Simulation summary

CrVAsBr2 (space group P-3m1)
functional: r²SCAN+rVV10
total spin moment: 0.00 μB/formula unit